r2SCAN+rVV10 predicts that the (10-11) surface of TlHg3Cd3GeAs3S12 [R3] has a surface formation energy of 0.49 J/m2.
r2SCAN meta-GGA predicts that the (102) surface of Ga23Si2As12P11 [Cm] has a surface formation energy of 0.82 J/m2.
r2SCAN meta-GGA gives the (10-11) surface plane of BaSn2 [P-3m1] a surface formation energy of 0.55 J/m2.
r2SCAN meta-GGA predicts that the (0001) surface plane of ordered CuSe0.5S0.5 [R3m] has a surface formation energy of 0.10 J/m2.